Q: What does HSE06 give for a random substitutional alloy of AgIn(Te$_{1-x}$Se$_{x}$)$_{2}$ (x = 0.75) [I$\bar{4}$2d, no. 122]?
A: The calculated band-gap bowing is 0.28 eV.